Simulation summary

According to r²SCAN with HSE06 band edges, an O interstitial in TmRbP4O12 [P2_1/c] has a no. of unpaired electrons for defect charge +2 of 0.00, a no. of unpaired electrons for defect charge +1 of 1, a no. of unpaired electrons for defect charge 0 of 0.00, a no. of unpaired electrons for defect charge -1 of 1 and a no. of unpaired electrons for defect charge -2 of 0.00. According to r²SCAN with HSE06 band edges, a Li atom occupying a Cd lattice site in CdMg2O3 [P-3m1] has a no. of unpaired electrons for defect charge +1 of 0.00, a no. of unpaired electrons for defect charge 0 of 1 and a no. of unpaired electrons for defect charge -1 of 0.00. According to r²SCAN with HSE06 band edges, a Co atom occupying a Mg lattice site in GaMg2CuS4 [I-42m] (remark: further charges may be stable) has a no. of unpaired electrons for defect charge 0 of 3 and a no. of unpaired electrons for defect charge -1 of 2. At the r²SCAN with HSE06 band edges level, interstitial H in 2-manganese tetraphosphide [P-1] shows a no. of unpaired electrons for defect charge +1 of 0.00 and a no. of unpaired electrons for defect charge 0 of 1. At the r²SCAN+rVV10 with HSE06 band edges level, a Sb vacancy in Rb3Sb2Br9 [P2_1/c] (Wyckoff position 4e at (0.32, 0.51, 0.15)) (remark: further charges may be stable) shows a no. of unpaired electrons for defect charge -1 of 0.00, a no. of unpaired electrons for defect charge -2 of 1 and a no. of unpaired electrons for defect charge -3 of 0.00. According to r²SCAN+rVV10 with HSE06 band edges, Cl on O's site in C10H6N2O4 [P-1] (site 2i at 0.29 0.43 0.92) has a no. of unpaired electrons for defect charge +1 of 0.00 and a no. of unpaired electrons for defect charge 0 of 1. At the r²SCAN with HSE06 band edges level, antisite C on the Al sublattice in Al3BC3 [P6_3cm] (on the 4b lattice site, (x, y, z) = (1/3, 2/3, 0.03)) shows a no. of unpaired electrons for defect charge +1 of 0.00 and a no. of unpaired electrons for defect charge 0 of 1. At the r²SCAN+rVV10 with HSE06 band edges level, an Al atom occupying a Zr lattice site in Zr2SeS3 [C2/m] (4i site at (0.25, 0, 0.12)) (remark: further charges may be stable) shows a no. of unpaired electrons for defect charge 0 of 1 and a no. of unpaired electrons for defect charge -1 of 0.00. According to r²SCAN with HSE06 band edges, a N atom occupying an O lattice site in ZnMg5O6 [C2/m] (4i site at (0.25, 0, 0.75)) has a no. of unpaired electrons for defect charge +1 of 2, a no. of unpaired electrons for defect charge 0 of 1 and a no. of unpaired electrons for defect charge -1 of 0.00. According to r²SCAN with HSE06 band edges, a Sc atom occupying a Ta lattice site in B-tantalum(V) oxide (remark: further charges may be stable) has a no. of unpaired electrons for defect charge 0 of 0.00, a no. of unpaired electrons for defect charge -1 of 1 and a no. of unpaired electrons for defect charge -2 of 0.00. According to r²SCAN with HSE06 band edges, a Te atom occupying an As lattice site in Ga2Ca5As6 [Pbam] (4h position, fractional coordinates 0.16, 0.1, 0.5) has a no. of unpaired electrons for defect charge +1 of 0.00, a no. of unpaired electrons for defect charge 0 of 1 and a no. of unpaired electrons for defect charge -1 of 0.00. According to r²SCAN+rVV10 with HSE06 band edges, antisite In on the Se sublattice in In2Se3 (indium sesquiselenide) [Cc] (4a site at (0.12, 0.42, 0.35)) (remark: further charges may be stable) has a no. of unpaired electrons for defect charge +3 of 0.00, a no. of unpaired electrons for defect charge +2 of 1, a no. of unpaired electrons for defect charge +1 of 0.00 and a no. of unpaired electrons for defect charge -1 of 0.00. At the r²SCAN+rVV10 with HSE06 band edges level, an O atom occupying a Sb lattice site in zinc-blende gallium(III) antimonide [F-43m] shows a no. of unpaired electrons for defect charge -1 of 0.00, a no. of unpaired electrons for defect charge -2 of 1 and a no. of unpaired electrons for defect charge -3 of 0.00. At the r²SCAN with HSE06 band edges level, an Al interstitial in Al3InAs4 [P-43m] (remark: further charges may be stable) shows a no. of unpaired electrons for defect charge +3 of 0.00, a no. of unpaired electrons for defect charge +2 of 1 and a no. of unpaired electrons for defect charge +1 of 0.00. At the r²SCAN with HSE06 band edges level, a K atom occupying a Ba lattice site in Al4BaO7 [Pnma] (remark: further charges may be stable) shows a no. of unpaired electrons for defect charge 0 of 1 and a no. of unpaired electrons for defect charge -1 of 0.00. At the r²SCAN with HSE06 band edges level, interstitial N in InAlN2 [Pmc21] (remark: further charges may be stable) shows a no. of unpaired electrons for defect charge +2 of 1, a no. of unpaired electrons for defect charge +1 of 2, a no. of unpaired electrons for defect charge 0 of 1 and a no. of unpaired electrons for defect charge -1 of 0.00. At the r²SCAN+rVV10 with HSE06 band edges level, antisite Sc on the Sr sublattice in ScSr3P3 [P2_1/c] (Wyckoff position 4e at (0.31, 0.74, 0.79)) (remark: further charges may be stable) shows a no. of unpaired electrons for defect charge +1 of 0.00 and a no. of unpaired electrons for defect charge 0 of 1. According to r²SCAN with HSE06 band edges, N on O's site in CaGeSiO5 [C2/c] (site 8f at 0.19 0.43 0.91) (remark: further charges may be stable) has a no. of unpaired electrons for defect charge +3 of 0.00, a no. of unpaired electrons for defect charge 0 of 1 and a no. of unpaired electrons for defect charge -1 of 0.00. According to r²SCAN with HSE06 band edges, antisite Cu on the Si sublattice in Cu2SiSeS2 [Imm2] (remark: further charges may be stable) has a no. of unpaired electrons for defect charge 0 of 3, a no. of unpaired electrons for defect charge -1 of 0.00 and a no. of unpaired electrons for defect charge -2 of 1. At the r²SCAN with HSE06 band edges level, interstitial P in Al7BN8 [Cm] shows a no. of unpaired electrons for defect charge -3 of 0.00. At the r²SCAN with HSE06 band edges level, a Mg atom occupying an Al lattice site in Rh2O3(II)-type aluminium oxide (remark: further charges may be stable) shows a no. of unpaired electrons for defect charge 0 of 1 and a no. of unpaired electrons for defect charge -1 of 0.00. According to r²SCAN+rVV10 with HSE06 band edges, a Si atom occupying a P lattice site in AlK3P2 [P-1] (2i site at (0.5, 0.83, 0.32)) (remark: further charges may be stable) has a no. of unpaired electrons for defect charge 0 of 1 and a no. of unpaired electrons for defect charge -1 of 0.00. At the r²SCAN+rVV10 with HSE06 band edges level, Al on Ti's site in Ba2TiS4 [P21/m] shows a no. of unpaired electrons for defect charge +1 of 0.00, a no. of unpaired electrons for defect charge 0 of 1 and a no. of unpaired electrons for defect charge -1 of 0.00. At the r²SCAN with HSE06 band edges level, a Cl atom occupying an O lattice site in AgMoO6P [P2_1/c] (Wyckoff position 4e at (0.04, 0.16, 0.76)) shows a no. of unpaired electrons for defect charge +1 of 0.00 and a no. of unpaired electrons for defect charge 0 of 1.